{"formula": "CuC10N2H6I4Br2", "sg": "P-1", "xc": "r2SCAN+rVV10", "C11 [GPa]": 25.8, "C12 [GPa]": 4.8, "C13 [GPa]": 15.6, "C22 [GPa]": 25.4, "C23 [GPa]": 6.3, "C33 [GPa]": 18.8}
{"formula": "CoO14S2Tb2Te2", "sg": "P-1", "xc": "r2SCAN+U", "C44 [GPa]": 39.5, "C55 [GPa]": 40.2, "C66 [GPa]": 25.2, "C14 [GPa]": 7.6, "C15 [GPa]": -12.6, "C16 [GPa]": 18.2}
{"formula": "AuCu4Zr", "sg": "F-43m", "xc": "r2SCAN", "C11 [GPa]": 256, "C12 [GPa]": 123, "C44 [GPa]": 79.9}
{"formula": "thallium monofluoride (TlF)", "sg": "Pbcm", "xc": "r2SCAN+rVV10", "C44 [GPa]": 14.4, "C55 [GPa]": 10.8, "C66 [GPa]": 7.1}